Calculated properties

We ran DFT (r2SCAN) on Mg6Rh2Cu (space group P-3m1) and found that its ρλ along the worst axis is 12.5 ×10⁻¹⁶ Ω m².
We ran SevenNet-l3i5 (machine-learned potential) on intermetallic In₂Al (space group No. 140) (remark: doubtful: it relaxed to a cell whose proportions differ from the given one's by over 8%) and found that its lowest Γ-point phonon frequency excluding acoustic modes (imaginary reported as negative) is 42.96 cm-1.
We ran r2SCAN with HSE06's shift on (HfO₂)₀.₇₇₃(Y₂O₃)₀.₂₂₇ glass (remark: a learned potential made the glass) and found that its calculated band gap energy by the Tauc method is 5.449 eV and its n at 633 nm is 2.054.
When gold(I) fluoride (space group No. 11) is calculated with r2SCAN+SOC (remark: The undoped crystal's own electrons and holes change the coefficient by 10 μV/K or more up to 10²⁰ per cm³ at 300 K, up to 10²⁰ at 600 K and up to 10²⁰ at 900 K, and the second set's often at heavier doping and lower temperature too. Those values hang on the overlap, and on giving electrons and holes the same relaxation time. r2SCAN can close a real gap. HSE06 gives these bands a gap of 0.23 eV), the S (undoped, highest-σ direction, 300 K) is 73 μV/K, the S (undoped, highest-σ direction, 600 K) is 92 μV/K, the S (undoped, highest-σ direction, 900 K) is 95 μV/K, the intrinsic thermopower along the second most conductive direction at room temperature is -26 μV/K, the intrinsic thermopower along the second most conductive direction at 600 K is -39 μV/K and the intrinsic thermopower along the second most conductive direction at 900 K is -48 μV/K.
When chromium interstitial migration in hexagonal lanthana (+3 charge state, unpaired electrons: 3) is calculated with DFT (r2SCAN) (remark: The lowest form's or the saddle's largest moves, in the smaller cell and then in HSE06, add up to over 0.8 Å, so HSE06's value is less sure), the migration energy barrier Em parallel to the (0 0 1) plane is 1.44 eV and the upper limit on E_mig for 3D diffusion is 2.62 eV.
When intermetallic CaYGa₂ (space group No. 225) is calculated with DFT (r2SCAN), the Ca 3d contribution to N(EF) in states per eV per Ca atom is 0.34, the Y 4d contribution to N(EF) in states per eV per Y atom is 0.61, the Ga 4s contribution to N(EF) in states per eV per Ga atom is 0.033 and the Ga 4p contribution to N(EF) in states per eV per Ga atom is 0.36.
When intermetallic Rb₃InBi₂ (space group No. 72) is calculated with r2SCAN+rVV10, the a-axis electron effective mass is 0.093 m_0, the me*[001] is 0.10 m_0 and the electron effective mass along b is 0.12 m_0.
We ran hybrid DFT (HSE06) on Sr₂FeH₆ (strontium iron hydride) (space group No. 225) and found that its calculated electronic band gap is 3.73 eV.
When a chlorine dopant on an oxygen site in BaSn₂O₄H₂ (space group No. 11) (atomic position 2e: 0.53, 0.25, 0.36) is calculated with r2SCAN+rVV10 with HSE06 band edges, the (1+/1−) transition level above the valence band is 1.76 eV and the (1+/1−) transition level below the conduction band is 0.89 eV.
We ran the RPA on the volume (on r2SCAN's orbitals) on intermetallic VCo₅ (space group No. 65) and found that its RPA equilibrium volume is 10.87 Å^3/atom.
We ran DFT (r2SCAN) on intermetallic Sr₂MgPd₃Sn₄ (space group No. 115) and found that its wavelength of the dip in reflectivity is 440 nm and its reflectivity at the bottom of the spectral dip is 26 %.
When a tellurium-on-selenium antisite defect in Sc₂TeSe₂ (space group No. 71) (under the most favorable growth conditions for the defect) is calculated with r2SCAN+rVV10 with HSE06 band edges, the formation energy for EF in the middle of the band gap is 0.14 eV.
When the Sc₆GeS₄(0 0 1) surface (space group No. 63) (half a plane of S termination above Sc and S and, on the other side, half a plane of S termination above Sc) is calculated with DFT (r2SCAN), the averaged surface energy E_surf is 1.09 J/m² and the directionally averaged mean tensile surface stress f is 1.1 N/m.
When the Pt(111)/SrMoO₄(001) interface is calculated with r2SCAN+rVV10 with HSE06 band edges, the ΦBn is 1.55 eV.
When BaSrRuO₄ (barium strontium ruthenium oxide) (space group No. 107) is calculated with DFT (r2SCAN), the interband contribution to ε2 at 3 eV is 2.5 and the interband contribution to ε2 at 5 eV is 2.3.
We ran r2SCAN+rVV10 on C6H8AgIN2 (space group P-1) and found that its energy above the hull (EAH) is 175 meV atom⁻¹, its cohesive energy (E_coh) is 4.49 eV/atom, its D_calc is 2.76 g/cm³ and its formation energy with SOC is -0.089 eV/atom.
When GdV₂O₄ (gadolinium vanadium oxide) (space group No. 141) is calculated with DFT (r2SCAN) (remark: without scattering by electrons or spins), the aa component of the lattice thermal conductivity tensor at room temperature (BTE with r2SCAN force constants) is 7.60 W/m·K, the BTE-calculated b-direction phonon thermal conductivity κph at room temperature in r2SCAN is 7.60 W/m·K, the lattice thermal conductivity along [001] at room temperature obtained by solving the BTE with r2SCAN force constants is 6.03 W/m·K, the average lattice thermal conductivity κL at room temperature without isotope scattering (Boltzmann transport equation, r2SCAN) is 7.12 W/m·K and the largest principal value of the r2SCAN BTE lattice thermal conductivity tensor at room temperature is 7.60 W/m·K.
We ran r2SCAN+rVV10 on LaPd2Al (space group Pmmn) (on the lattice of SrPd2Al) (remark: doubtful) and found that its density of states within about 0.2 eV of the Fermi energy is 0.567 states/eV per atom.
We ran DFT (r2SCAN) on Pt₇CaSb₂P₂ (space group No. 139) and found that its lightness in the CIE L*a*b* color space is 81, its a* coordinate in CIELAB color space is -2, its b* is 0.00 and its chroma in the CIE L*a*b* colour space is 2.
When W₃NbNa₂K₂O₁₂ (space group No. 25) is calculated with r2SCAN+U, the number of 3p electrons per potassium atom in filled states is 5.9, the occupied K 3p band center relative to the Fermi level is -13.88 eV, the number of 4d electrons per niobium atom in filled states is 2.6, the occupied Nb 4d band center relative to the Fermi level is -6.15 eV, the number of 5d electrons per tungsten atom in filled states is 3.3 and the occupied W 5d band center relative to the Fermi level is -5.96 eV.
We ran r2SCAN+rVV10 on CeH₂P₂O₆ (space group No. 164) and found that its energy separation to the next conduction band is 0.11 eV, its hole effective mass is 2.4 m_0, its valence-band density-of-states effective mass is 2.5 m_0, its effective density of states in the valence band at room temperature is 1e+20 per cm³ and its valence-band separation Ev1 − Ev2 is 0.47 eV.
When MoNbCN (space group No. 156) is calculated with DFT (r2SCAN), the calculated electronic band gap is 0.00 eV.
When Al on Zn's site in YZn3N3 (space group P63/mmc) (site 2c at 1/3 2/3 0.25, in equilibrium with the phases into which the crystal would decompose) is calculated with r2SCAN with HSE06 band edges, the formation energy for EF in the middle of the band gap is 0.39 eV.
We ran DFT (r2SCAN) on AlScCaSiO₆ (space group No. 14) (for T = 300 K) and found that its median mean free path of heat-carrying phonons is 23 nm, its median vg (heat carriers) is 3.9 km/s and its median τph (heat carriers) is 5.1 ps.